PBEsol run on TiIr2Al in Fm-3m finished: unit-cell volume (16 atoms) = 225.7 Å³, volume per atom = 14.10 Å³
rev-vdW-DF2 run on trigonal Mo2Re2S7Se in P3m1, #156 finished: unit-cell volume = 215.1 Å³, number of atoms in the cell = 12
r2SCAN run on rhombohedral Y3O4F in R-3m, #166 finished: unit-cell volume (hexagonal axes, 48 atoms) = 640.8 Å³
r2SCAN run on tetragonal Cs4TlF5 in I4, #79 finished: unit-cell volume (20 atoms) = 520.6 Å³, volume per atom = 26.03 Å³
r2SCAN run on LiNbN2 in I41/amd finished: unit-cell volume (Z = 4) = 160.6 Å³
PET-OMat-S (machine-learned potential) run on Ta3W2Nb in Cmmm finished: unit-cell volume (24 atoms) = 418.8 Å³, volume per atom = 17.45 Å³
r2SCAN run on Pr2TcO5 in I4/m finished: unit-cell volume (32 atoms) = 466.9 Å³
PBEsol run on orthorhombic HfTiSnSiO8 in Pmmm, #47 finished: unit-cell volume = 130.7 Å³, number of formula units Z = 1
r2SCAN run on monoclinic PdAgAu4 in C2/m, #12 finished: unit-cell volume = 205.7 Å³, number of formula units Z = 2, volume per atom = 17.14 Å³
PBE run on monoclinic K2S3O10 in C2, #5 finished: unit-cell volume = 590.4 Å³, number of formula units Z = 2
PET-OMAD-S (machine-learned potential) run on hexagonal TaWMoP3 in P-6m2, #187 finished: unit-cell volume = 174.7 Å³, number of formula units Z = 2, volume per atom = 14.56 Å³
PBEsol run on antiperovskite Er3InN finished: unit-cell volume = 107.7 Å³, number of atoms in the cell = 5, volume per atom = 21.54 Å³
vdW-DF2 run on tetragonal Nb8Cu in I4/mmm, #139 finished: unit-cell volume = 336.0 Å³, number of formula units Z = 2
r2SCAN run on orthorhombic Ti3Ru4Al in Pmmm, #47 finished: unit-cell volume (Z = 1) = 113.0 Å³
r2SCAN run on monoclinic CaSb4 in P21/c, #14 finished: unit-cell volume (10 atoms) = 366.0 Å³
SevenNet-0+D3(BJ) (machine-learned potential) run on orthorhombic Cs5LiS6 in Amm2, #38 (remark: doubtful: it relaxed to a cell whose proportions differ from the given one's by over 8%) finished: unit-cell volume (24 atoms) = 833.9 Å³
HSE06 run on trigonal Bi2In4Se9 in P-3c1, #165 finished: unit-cell volume (Z = 2) = 822.6 Å³
r2SCAN+D3(BJ) run on monoclinic Po6Bi2As4Se3 in C2/m, #12 finished: unit-cell volume (Z = 2) = 914.5 Å³
rigid-ion Morse (force field) run on hexagonal octalithium stannate (Li8SnO6) in P63cm, #185 finished: unit-cell volume = 303.0 Å³, number of formula units Z = 2
r2SCAN run on orthorhombic cesium orthoborate (Cs3BO3) in Pbam, #55 finished: unit-cell volume (56 atoms) = 1274 Å³, volume per atom = 22.75 Å³
HSE06 run on tetragonal WPd4 in I4/m, #87 finished: unit-cell volume (Z = 2) = 146.9 Å³
SevenNet-l3i5 (machine-learned potential) run on tetragonal Zr8Cu2FeNi in P422, #89 finished: unit-cell volume (12 atoms) = 227.5 Å³
r2SCAN+D4 run on orthorhombic germanium selenide (GeSe) in Pnma, #62 finished: unit-cell volume = 385.6 Å³, number of atoms in the cell = 16
r2SCAN run on monoclinic Fe2Pt in C2/m, #12 finished: unit-cell volume = 158.6 Å³, number of formula units Z = 4
r2SCAN+U run on trigonal Cu3FeGaRh3O9 in P3m1, #156 finished: unit-cell volume (Z = 1) = 194.5 Å³
r2SCAN run on Ru2NiAl3 in P4/mmm finished: unit-cell volume = 76.92 Å³, number of atoms in the cell = 6
HISS run on Na3La3S3Te2Se in Cm finished: unit-cell volume (24 atoms) = 695.7 Å³, volume per atom = 28.99 Å³
PBEsol run on rhombohedral BaZrPI in R3m, #160 finished: unit-cell volume (hexagonal axes) = 337.1 Å³, number of atoms in the cell = 12
r2SCAN run on tetragonal SrNi4GeP2 in P4/mmm, #123 finished: unit-cell volume = 124.4 Å³, number of formula units Z = 1
PBEsol run on CaMnRuGe2 in I-4m2 finished: unit-cell volume (10 atoms) = 172.4 Å³, volume per atom = 17.24 Å³
r2SCAN run on tetragonal KNaBa2Mg2Ga2Se8 in P-4, #81 finished: unit-cell volume = 453.6 Å³, number of atoms in the cell = 16
r2SCAN run on trigonal Cr3O8 in P-3, #147 finished: unit-cell volume = 152.8 Å³, number of atoms in the cell = 11